First-principles data

crystal, symmetry, system, method, remark, result, expt.
SbGa₄NAs₄, #160, -, PET-MAD-S 1.6 (machine-learned potential), -, average volume per atom 21.7 Å³ per atom, -
CaScNi₂Ge₂, #164, -, DFT-r2SCAN, -, Sc 3d orbital occupancy per atom 2.0; E_F-referenced center of mass of the occupied Sc 3d partial DOS -2.36 eV; Ni 3d orbital occupancy per atom 8.9; E_F-referenced center of mass of the occupied Ni 3d partial DOS -1.81 eV; Ge 4s orbital occupancy per atom 1.5; E_F-referenced center of mass of the occupied Ge 4s partial DOS -8.83 eV, -
YRuAl4, Pmma, -, DFT-r2SCAN, -, N_4d(E_F) of Y in states/(eV·Y atom) 0.38; N_4d(E_F) of Ru in states/(eV·Ru atom) 0.46; N_3p(E_F) of Al in states/(eV·Al atom) 0.21, -
Zr₂RuPt₃Si₄, #115, -, DFT-r2SCAN, -, elastic stiffness constant C11 282 GPa; elastic stiffness constant C12 147 GPa; elastic stiffness constant C13 159 GPa; elastic stiffness constant C33 275 GPa; elastic stiffness constant C44 62.9 GPa; elastic stiffness constant C66 127 GPa, -
MgGaF5, C2221, "F vacancy, site 8c at 0.2 0.1 1.0", r2SCAN with HSE06 band edges, further charges may be stable, "ZPL (h⁺ capture at q = 0) 6.20 eV; lattice reorganization energy λ (h⁺ capture, initial q = 0) 2.42 eV; average phonon energy for hole capture in charge state 0 46 meV; lower bound to the Huang-Rhys S factor for hole capture at a centre in charge state 0 53.0; classical activation barrier to radiationless hole capture at a centre of charge 0 1.48 eV; emission peak energy for radiative hole capture in charge state 0 3.79 eV", -
KCo2CrCl8, R-3, -, r2SCAN+U+rVV10, -, effective valence band density of states (300 K) 4.7e+20 per cm³; spacing between the uppermost valence band and the next one of like spin 0.12 eV; separation of the valence-band edges of the two spin channels 0.08 eV, -
KAu₄In₂, #140, -, DFT-r2SCAN, -, V_zz(K) 3.52 ×10²¹ V/m²; K quadrupolar asymmetry parameter η_Q 0.00; K quadrupolar coupling constant C_Q (absolute value) 5.13 MHz; highest ν_NQR(K) 2.56 MHz; V_zz(In) -12.5 ×10²¹ V/m²; In quadrupolar asymmetry parameter η_Q 0.64, -
Ag₂HgSnTe₃S(111̄) surface, #8, -, r2SCAN+rVV10, a learned potential puts a cut that couldn't be used 0.05 J/m² lower, surface semilocal EA 4.86 eV; surface ionization potential (semilocal DFT) 5.11 eV, -
lanthanum iron oxide, #99, -, r2SCAN+U, -, energy above the ground-state hull 69 meV/atom; theoretical density 6.65 g cm⁻³, "LaFeO3 (orthorhombic, Pnma): density = 6.63 g/cm³"
Pd₈Au₂Te, #12, -, DFT-r2SCAN, -, nearest-neighbour bond length d(Pd–Te) 2.73 Å; nearest-neighbour spacing d(Pd–Pd) 2.76 Å; nearest-neighbour bond length d(Pd–Au) 2.77 Å, -
LiLu₂NbO₆, #14, under biaxial strain of +0.8% in the (010) plane, EV93, -, "computed direct gap E_g,dir 3.841 eV", -
MgLa₃Pt₂AuIn₂, #38, "point defect Ag_In, 1 out of 8", DFT-r2SCAN, -, cell parameter a 4.154 Å; b 13.52 Å; c 7.759 Å; average distance from the impurity site to the 12 nearest atoms 3.258 Å; change in cell volume per atom -0.411 %, -
BaMgSnSb₂, #36, electron transport, r2SCAN + spin-orbit coupling, "The undoped crystal's own electrons and holes change the coefficient by 10 μV/K or more up to 10²⁰ per cm³ at 300 K, up to 10²⁰ at 600 K and up to 10²⁰ at 900 K, and the second set's often at heavier doping and lower temperature too. Those values hang on the overlap, and on giving electrons and holes the same relaxation time. r2SCAN can close a real gap. HSE06 gives these bands no gap", thermoelectric power at 600 K and a carrier density of 1e+18 cm⁻³ -12 μV/K; thermoelectric power at 600 K and a carrier density of 1e+19 cm⁻³ -12 μV/K; thermoelectric power at 600 K and a carrier density of 1e+20 cm⁻³ -16 μV/K; thermoelectric power at 600 K and a carrier density of 1e+21 cm⁻³ -29 μV/K, -
Cu₂HgGeSeS₃, #8, -, DFT-r2SCAN, -, V_zz(Cu) 1.67 ×10²¹ V/m²; Cu quadrupolar asymmetry parameter η_Q 0.38; Cu quadrupolar coupling constant C_Q (absolute value) 8.90 MHz; highest ν_NQR(Cu) 4.56 MHz; V_zz(Ge) -1.03 ×10²¹ V/m², -
SrPtGe₃, #107, under uniaxial strain of +3.6% in the [001] direction, DFT-HSE06, -, lowest zone-centre optic mode frequency (negative when imaginary) 92.78 cm-1, -
Y₃Ta₂N₆, #139, -, DFT-r2SCAN, -, DOS at E_F with SOC 0.11 per eV per atom; cohesive energy including spin-orbit coupling 6.69 eV atom⁻¹, -
TiAl(101) on ZnGa2O4(001) (spinel structure), -, -, r2SCAN+rVV10 with HSE06 band edges, -, Schottky barrier to the conduction band 0.43 eV, -
RbAgFe2Cl8, C2/m, -, DFT-HSE06, -, computed minimum direct energy gap 2.70 eV, -
Cs₃FI₂, #164, -, HSE06+BSE, -, index of refraction at 589 nm (excitons included) 1.851, -
ZrCo₃B₂(101̄1) surface, #166, a half layer of Co termination above 2 B, DFT-r2SCAN, -, surface formation energy 2.91 J/m², -
Rb₃Se₂S(101̄1) surface, #189, -, r2SCAN+rVV10, -, surface formation energy 0.30 J/m², -
TaTiSi, #63, -, MACE-MPA-0 (machine-learned potential), without LO-TO splitting, highest optical phonon frequency at Γ 459 cm-1, -
Ti₃TaRu₄, #139, -, DFT-r2SCAN, -, L* value 80; CIE 1976 a* coordinate 1; CIELAB yellow-blue coordinate b* -4; colour coordinate C* (CIELAB) 4, -
NiCu₂Au, #47, -, DFT-r2SCAN, -, absorptive part of the interband relative permittivity at 0.5 eV 31; absorptive part of the interband relative permittivity at 0.75 eV 34; absorptive part of the interband relative permittivity at 1 eV 42; absorptive part of the interband relative permittivity at 1.25 eV 37; absorptive part of the interband relative permittivity at 1.5 eV 30; absorptive part of the interband relative permittivity at 2 eV 18, -
YAlO3, Pnma, +1% biaxial strain in the (001) plane, HSE06+BSE, -, index of refraction at 589 nm (excitons included) 2.026, unstrained YAlO3 (Pnma): refractive index = 1.97 (mean index)
Ba₂Pd₂Ga, #166, -, r2SCAN+rVV10, -, absorption cross section per unit volume of a small sphere in water from 400 to 700 nm 29 μm²/μm³; absorption cross section per unit volume of a small sphere in water from 700 to 1350 nm 8.2 μm²/μm³, -
Ti2TaVN6, P4mm, -, DFT-PBEsol, -, formation energy -1.13 eV atom⁻¹, -
La₂InGa₂, #12, -, DFT-r2SCAN, -, N_5d(E_F) of La in states/(eV·La atom) 0.55; N_4f(E_F) of La in states/(eV·La atom) 0.052; N_5s(E_F) of In in states/(eV·In atom) 0.017; N_5p(E_F) of In in states/(eV·In atom) 0.15; N_4s(E_F) of Ga in states/(eV·Ga atom) 0.028; N_4p(E_F) of Ga in states/(eV·Ga atom) 0.16, -
ordered MgSe₀.₅Te₀.₅, #166, -, MN12-L, -, CBM effective mass 0.30 m₀, -
CaRhGa₂, #62, -, DFT-r2SCAN, -, absorption cross section per unit volume of a small sphere in water from 400 to 700 nm 17 μm²/μm³; absorption cross section per unit volume of a small sphere in water from 700 to 1350 nm 5.2 μm²/μm³, -
Sr₇W₁₆SbO₄₈, #1, -, DFT-HSE06, the magnetic order is undecided, magnetic moment 0.01 μB/atom, -
ZrAuCu₄, #216, under biaxial strain of -0.8% in the (111) plane, DFT-r2SCAN, without LO-TO splitting, highest optical phonon frequency at Γ 335 cm-1, -